Au₂Ge (Fm3̄m, cubic) (using the Au₂Si cell parameters) was studied in GGA-PBEsol, where its C44 equals 22.88 GPa, its Poisson's ratio (Hill) equals 0.441, its polycrystalline longitudinal sound velocity equals 3.679 km/s, its polycrystalline transverse sound velocity equals 1.192 km/s and its θ_D from elastic constants equals 154.8 K.
Na₂CuCl₃ (I4/mmm, tetragonal) was studied in MACE-MPA-0 (machine-learned potential), where its C44 equals 13.43 GPa, its Poisson's ratio (Hill) equals 0.289, its polycrystalline longitudinal sound velocity equals 3.836 km/s, its polycrystalline transverse sound velocity equals 2.091 km/s and its θ_D from elastic constants equals 252.2 K.
Sc₂HfGa (P4/mmm, tetragonal) was studied in SevenNet-l3i5 (machine-learned potential), where its C44 equals 21.68 GPa, its Poisson's ratio (Hill) equals 0.322, its polycrystalline longitudinal sound velocity equals 3.558 km/s, its polycrystalline transverse sound velocity equals 1.825 km/s and its θ_D from elastic constants equals 218.5 K.
Within PET-OMat-S (machine-learned potential), Pd₆AuIn₈ (R3̄, rhombohedral) is found to have a C44 of 28.86 GPa, a Poisson's ratio (Hill) of 0.358, a polycrystalline longitudinal sound velocity of 3.693 km/s, a polycrystalline transverse sound velocity of 1.739 km/s and a θ_D from elastic constants of 212.6 K.
ScZrRu₂ (Fm3̄m, cubic) was studied in r²SCAN, where its C44 equals 65.26 GPa, its Poisson's ratio (Hill) equals 0.299, its polycrystalline longitudinal sound velocity equals 5.862 km/s, its polycrystalline transverse sound velocity equals 3.142 km/s and its θ_D from elastic constants equals 407.9 K.
In₂GaAl₂As₅ (R3m, rhombohedral) was studied in PET-MAD-S 1.6 (machine-learned potential), where its C44 equals 29.49 GPa, its Poisson's ratio (Hill) equals 0.274, its hardness (Vickers, empirical estimate) equals 4.938 GPa, its polycrystalline longitudinal sound velocity equals 4.665 km/s, its polycrystalline transverse sound velocity equals 2.604 km/s and its θ_D from elastic constants equals 294.9 K.
Within SevenNet-0 (machine-learned potential), BaVAsO₆ (P312, trigonal) is found to have a C44 of 29.49 GPa, a Poisson's ratio (Hill) of 0.333, a polycrystalline longitudinal sound velocity of 5.400 km/s, a polycrystalline transverse sound velocity of 2.703 km/s and a θ_D from elastic constants of 371.6 K.
MgTaIr₂ (P4/mmm, tetragonal) was studied in PET-OMAD-S (machine-learned potential), where its C44 equals 111.4 GPa, its Poisson's ratio (Hill) equals 0.287, its polycrystalline longitudinal sound velocity equals 4.241 km/s, its polycrystalline transverse sound velocity equals 2.316 km/s and its θ_D from elastic constants equals 309.2 K.